DFT results

KBaNb2N4 (P2_1/m, no. 11) was studied in r2SCAN, where its total magnetic moment equals 0.00 μB/formula unit.

Within PBE+U, Ba2Ni2VF12 (P-1) (remark: another spin order may be lower) is found to have a magnetic moment of 2.99 μB/formula unit.

CoMo (Pm$\bar{3}$m) was studied in r2SCAN+rVV10 (remark: not the ground state), where its total magnetic moment equals 2.54 μB per formula unit.

CuZn$_2$AlTe$_4$ (I$\bar{4}$2m) was studied in r2SCAN, where its total magnetization per formula unit equals 0.00 Bohr magnetons.

MnVSi$_2$ (P2$_1$) was studied in LDA, where its total spin moment equals 0.48 μB per formula unit.

Within rev-vdW-DF2, LiSnF$_3$ (R3m) is found to have a total magnetic moment per formula unit of 0.00 μB.

Within r2SCAN, GeSeS$_2$ (R$\bar{3}$) is found to have a total spin moment per formula unit of 0.00 μB.

Zr4Ta3C3N5 (Cm) was studied in r2SCAN, where its magnetic moment per formula unit equals 0.00 μB.

Within r2SCAN+rVV10, NbTeI (R3m) is found to have a magnetic moment of 0.00 μB/formula unit.

KB$_2$F$_7$ (P2$_1$2$_1$2$_1$) was studied in r2SCAN, where its net moment per formula unit equals 0.00 μB.

Within r2SCAN, Eu$_3$Pd$_2$P$_4$ (C2/m) is found to have a magnetic moment per formula unit of 20.20 μB.

Within r2SCAN, Sc2BeC2 (I4/mmm) is found to have a net moment of 0.00 μB/formula unit.

Heusler Co2MnGa (Fm-3m) was studied in r2SCAN+SOC, where its net magnetic moment equals 4.45 μB/formula unit.

MnFe$_2$CoNi$_8$ (P4mm) was studied in WC (remark: another spin order may be lower), where its magnetic moment equals 15.42 μB per formula unit.

Within r2SCAN+rVV10, zirconium nitride fluoride (ZrNF) (R$\bar{3}$m) is found to have a total magnetic moment of 0.00 μB/formula unit.

Within r2SCAN+rVV10, PbSn$_2$Po$_2$Te (I4/mmm) is found to have a net moment per formula unit of 0.00 μB.

BaCa$_2$Ga (Cmcm) was studied in r2SCAN, where its total magnetic moment equals 0.95 μB per formula unit.

Within r2SCAN, Ta4RuC4 (I4/m) is found to have a total magnetic moment per formula unit of 0.00 μB.

GaCrF6 (R-3) was studied in r2SCAN+U, where its magnetic moment equals 3.00 μB/formula unit.

ZrSi$_2$S$_6$ (P$\bar{3}$m1) was studied in r2SCAN+rVV10, where its total spin moment per formula unit equals 0.00 μB.

Within r2SCAN+rVV10, NiFeAl$_2$S$_5$ (Cm) (remark: the magnetic order is undecided) is found to have a net moment of 0.95 μB/formula unit.

CaFe$_2$Si$_2$ (I4/mmm) was studied in PBE, where its total magnetization per formula unit equals 1.62 Bohr magnetons.

K$_2$HfTe$_3$ (Cmc2$_1$) was studied in PBE, where its net moment per formula unit equals 0.00 μB.

Within rVV10, Mn2GeBr6 (C2/m) (remark: another spin order may be lower) is found to have a total spin moment of 10.00 μB/formula unit.

RbCr$_2$OS$_2$ (Pmma) was studied in r2SCAN, where its magnetic moment equals 0.00 μB/formula unit.

Within r2SCAN, K$_2$Al(IO$_3$)$_6$ (R$\bar{3}$) is found to have a magnetic moment per formula unit of 0.84 μB.

Within r2SCAN+rVV10, Ca$_2$MnBr$_6$ (C2/m) (remark: other calculations of this phase find no net moment) is found to have a total spin moment per formula unit of 5.00 μB.

C$_{17}$H$_{16}$ClCuN$_3$O$_2$ (P2$_1$) was studied in r2SCAN+rVV10, where its total spin moment equals 1.00 μB/formula unit.

Ba2FeAg (R3m) was studied in HSE06, where its net magnetic moment equals 0.00 μB/formula unit.

Hg$_3$Cd$_5$As$_4$Br$_4$ (P2/m) was studied in r2SCAN+rVV10, where its magnetic moment per formula unit equals 0.00 μB.

Within r2SCAN+rVV10, K$_2$Na$_3$In$_4$I$_9$ (I4/mmm) is found to have a net magnetic moment of 0.00 μB/formula unit.

Within r2SCAN+rVV10, ThCo$_2$Si$_2$ (I4/mmm) is found to have a magnetic moment per formula unit of 1.43 μB.